Simulation summary

compound; symmetry; theory; result
ordered Mg₁.₅Zn₀.₅VO₄; No. 166; r2SCAN meta-GGA; "volume of the conventional unit cell (hexagonal axes) 435.3 Å³; number of atoms in the cell 42"
L10 FePt; P4/mmm; r2SCAN+rVV10; "cell volume V 27.60 Å³; number of atoms in the cell 2"
ScVAu₄ intermetallic; No. 123; DFT (PBEsol); "unit cell volume 100.9 Å³; number of atoms in the cell 6; volume per atom 16.82 Å³"
Ba₃MoO₆ (barium molybdenum oxide); No. 12; PET-OMat-S (machine-learned potential); "unit cell volume 350.0 Å³; number of formula units Z 2; volume per atom 17.50 Å³"
ordered Si₀.₅Sn₀.₅; No. 156; HSE06 hybrid DFT; "cell volume 216.4 Å³; number of atoms in the cell 8"
Fr2Au6Se3S; Cm; r2SCAN meta-GGA; "unit cell volume 767.8 Å³; number of formula units Z 2; volume per atom 31.99 Å³"
Se₂Te; No. 164; vdW-DF-cx; volume of the conventional unit cell (Z = 1) 78.78 Å³
LiMg₆Ga intermetallic; No. 38; r2SCAN meta-GGA; "unit cell volume 333.6 Å³; number of atoms in the cell 16"
CrSBr; C2/m; rVV10; unit cell volume (12 atoms) 264.2 Å³
AlSb (aluminum antimonide); -; DFT (PBE); "unit cell volume 241.1 Å³; number of atoms in the cell 8"
SnTiO2; R-3m; DFT-LDA; "cell volume (hexagonal axes, 12 atoms) 182.9 Å³; volume per atom 15.24 Å³"
Mo₄RuPt₂Ni intermetallic; No. 38; r2SCAN meta-GGA; "unit cell volume (16 atoms) 233.2 Å³; volume per atom 14.58 Å³"
BaGa6; P4/mmm; PET-MAD-S 1.6 (machine-learned potential); "volume of the unit cell (Z = 1) 154.7 Å³; volume per atom 22.09 Å³"
CdO₆SnTiZn; No. 146; MACE-MPA-0 (machine-learned potential); unit cell volume (hexagonal axes, 30 atoms) 380.2 Å³
MoRuAg intermetallic; No. 107; HSE12s; "unit-cell volume 94.09 Å³; number of formula units Z 2"
CsScW₂O₈ (cesium scandium tungsten oxide); No. 164; r2SCAN meta-GGA; volume of the unit cell (Z = 1) 240.6 Å³
ilmenite-type O₃SiZn; -; DFT (PBEsol); "cell volume V (hexagonal axes) 271.0 Å³; number of atoms in the cell 30"
ordered InP₀.₇₅Sb₀.₂₅; No. 25; r2SCAN meta-GGA; volume of the conventional unit cell (8 atoms) 223.0 Å³
C₂₀H₃₈N₂O₈; No. 2; r2SCAN+rVV10; "unit-cell volume 521.6 Å³; number of formula units Z 1"
BiNa₂O₆Sb; No. 146; SCAN; "cell volume (hexagonal axes, 30 atoms) 404.7 Å³; volume per atom 13.49 Å³"
BaNi₂P₂ (barium nickel phosphide); No. 139; DFT (PBE); unit cell volume (Z = 2) 185.6 Å³
zinc-blende Sn₀.₅Ge₀.₅; -; DFT (PBE); "unit cell volume 239.5 Å³; number of atoms in the cell 8"
Cd₂ZnSe₃ (cadmium zinc selenide); No. 44; r2SCAN+D3(BJ)-ATM; unit cell volume (Z = 2) 315.8 Å³
GeN₄Y₂Zn; No. 121; SevenNet-0 (machine-learned potential); "volume of the unit cell 244.2 Å³; number of formula units Z 2"
CaBiTe₃ (calcium bismuth telluride); No. 12; DFT-LDA; "unit cell volume 773.5 Å³; number of atoms in the cell 20"
KCd2InSe4; I-42m; MACE-MPA-0 (machine-learned potential); "unit cell volume 522.6 Å³; number of atoms in the cell 16; volume per atom 32.66 Å³"
NaLiMnBr₄ (sodium lithium manganese bromide); No. 82; HSE06 hybrid DFT; "unit cell volume 473.9 Å³; number of formula units Z 2"
Ge7Sb; R3m; DFT-LDA; "cell volume (hexagonal axes, 24 atoms) 473.2 Å³; volume per atom 19.72 Å³"
CuSnSb (copper tin antimonide); No. 216; AM05; "volume of the conventional unit cell 269.9 Å³; number of formula units Z 4"
ordered Mg₀.₁₂₅Zn₀.₁₂₅Hg₀.₇₅Se₀.₁₂₅S₀.₁₂₅Te₀.₇₅; No. 160; DFT (PBEsol); "conventional cell volume (hexagonal axes, 48 atoms) 1511 Å³; volume per atom 31.48 Å³"
ordered Cd₀.₅Zn₀.₅SnO₃; No. 146; DFT (PBE); "unit cell volume (hexagonal axes, 30 atoms) 382.1 Å³; volume per atom 12.74 Å³"
WPt₂ intermetallic; No. 63; r2SCAN meta-GGA; unit cell volume (Z = 4) 182.5 Å³